First-principles data

C15H14O3 (Pc) by r2SCAN+rVV10 => average net Bader charge per C atom 0.17 e, average net Bader charge per H atom 0.06 e, average net Bader charge per O atom -1.16 e
Ca2Pd(PO4)2 (C2/m) by DFT (r2SCAN) => average net Bader charge per Ca atom 1.68 e, average net Bader charge per Pd atom 0.99 e, average net Bader charge per P atom 3.86 e, average net Bader charge per O atom -1.51 e
Sr2Pd4GeSi3 (P-4m2) by DFT (r2SCAN) => average net Bader charge per Sr atom 1.40 e, average net Bader charge per Pd atom -0.86 e, average net Bader charge per Ge atom 0.04 e, average net Bader charge per Si atom 0.21 e
LiTlPuCl5 (C2/c) by r2SCAN+U => average net Bader charge per Li atom 0.91 e, average net Bader charge per Tl atom 0.80 e, average net Bader charge per Pu atom 2.08 e, average net Bader charge per Cl atom -0.76 e
HfNb2C2 (Immm) by DFT (r2SCAN) => average net Bader charge per Hf atom 1.66 e, average net Bader charge per Nb atom 1.23 e, average net Bader charge per C atom -2.06 e
Ba3Sb2Se7 (C2/c) by r2SCAN+rVV10 => average net Bader charge per Ba atom 1.46 e, average net Bader charge per Sb atom 0.91 e, average net Bader charge per Se atom -0.89 e
La2CoNi2 (Immm) by DFT (r2SCAN) => average net Bader charge per La atom 1.13 e, average net Bader charge per Co atom -0.53 e, average net Bader charge per Ni atom -0.86 e
Ta5Nb4Ir (P4/mmm) by DFT (r2SCAN) => average net Bader charge per Ta atom 0.22 e, average net Bader charge per Nb atom 0.13 e, average net Bader charge per Ir atom -1.64 e
Zr3Ir2Zn (Pmma) by DFT (r2SCAN) => average net Bader charge per Zr atom 1.55 e, average net Bader charge per Ir atom -1.95 e, average net Bader charge per Zn atom -0.74 e
InSnBi2 (P4/mmm) by r2SCAN+rVV10 => average net Bader charge per In atom 0.22 e, average net Bader charge per Sn atom 0.08 e, average net Bader charge per Bi atom -0.15 e
Sc2CoRhGa4 (Amm2) by DFT (r2SCAN) => average net Bader charge per Sc atom 1.58 e, average net Bader charge per Co atom -0.82 e, average net Bader charge per Rh atom -1.37 e, average net Bader charge per Ga atom -0.24 e
C22H40N4 (P-1) by r2SCAN+rVV10 => average net Bader charge per C atom 0.18 e, average net Bader charge per H atom 0.03 e, average net Bader charge per N atom -1.27 e
C2PN3Cl4 (Cmcm) by r2SCAN+rVV10 => average net Bader charge per C atom 1.41 e, average net Bader charge per P atom 3.31 e, average net Bader charge per N atom -1.52 e, average net Bader charge per Cl atom -0.39 e
C5H6AuCl2N11 (P-1) by r2SCAN+rVV10 => average net Bader charge per Au atom 0.93 e, average net Bader charge per C atom 0.56 e, average net Bader charge per N atom -0.37 e, average net Bader charge per H atom 0.09 e, average net Bader charge per Cl atom -0.13 e
CoWTeO6 (P21212) by r2SCAN+U+rVV10 => average net Bader charge per Co atom 1.46 e, average net Bader charge per W atom 3.01 e, average net Bader charge per Te atom 2.48 e, average net Bader charge per O atom -1.16 e
Ba3Sr9Al4O16F4 (P422) by DFT (r2SCAN) => average net Bader charge per Ba atom 1.57 e, average net Bader charge per Sr atom 1.60 e, average net Bader charge per Al atom 2.53 e, average net Bader charge per O atom -1.61 e, average net Bader charge per F atom -0.86 e
ScNiPdSn (F-43m) by DFT (r2SCAN) => average net Bader charge per Sc atom 1.57 e, average net Bader charge per Ni atom -0.59 e, average net Bader charge per Pd atom -1.00 e, average net Bader charge per Sn atom 0.02 e
Ag2Zn (C2/c) by DFT (r2SCAN) => average net Bader charge per Ag atom -0.15 e, average net Bader charge per Zn atom 0.29 e
Mg2AlB6 (Pbam) by DFT (r2SCAN) => average net Bader charge per Mg atom 1.69 e, average net Bader charge per Al atom 2.29 e, average net Bader charge per B atom -0.95 e
Sc6RuZn5 (Cmmm) by DFT (r2SCAN) => average net Bader charge per Sc atom 1.46 e, average net Bader charge per Ru atom -2.22 e, average net Bader charge per Zn atom -1.31 e
LiAl(CN2)2 (Pbcn) by DFT (r2SCAN) => average net Bader charge per Li atom 0.91 e, average net Bader charge per Al atom 2.56 e, average net Bader charge per C atom 1.82 e, average net Bader charge per N atom -1.78 e
Pd2Pt6Al (P42/mnm) by DFT (r2SCAN) => average net Bader charge per Pd atom -0.08 e, average net Bader charge per Pt atom -0.34 e, average net Bader charge per Al atom 2.18 e
SrGaGe (Imm2) by DFT (r2SCAN) => average net Bader charge per Sr atom 1.35 e, average net Bader charge per Ga atom -0.34 e, average net Bader charge per Ge atom -1.01 e
YBiO2S (P3m1) by DFT (r2SCAN) => average net Bader charge per Y atom 2.17 e, average net Bader charge per Bi atom 1.82 e, average net Bader charge per O atom -1.35 e, average net Bader charge per S atom -1.28 e